{"formula": "SrCuSn2Se4", "sg": "Cmcm", "case": "119Sn Mössbauer spectrum", "xc": "r²SCAN+rVV10", "isomer shift against CaSnO3 or SnO2 (Sn) [mm/s]": 3.33, "quadrupole splitting (Sn) [mm/s]": 0.20, "field gradient Vzz (Sn) [×10²¹ V/m²]": -2.16, "field gradient's asymmetry (Sn)": 0.76}
{"formula": "Tl2BeSnSe4", "sg": "I-4", "case": "119Sn Mössbauer spectrum", "xc": "r²SCAN+rVV10", "isomer shift against CaSnO3 or SnO2 (Sn) [mm/s]": 1.68, "quadrupole splitting (Sn) [mm/s]": -0.54, "field gradient Vzz (Sn) [×10²¹ V/m²]": 6.50, "field gradient's asymmetry (Sn)": 0.00}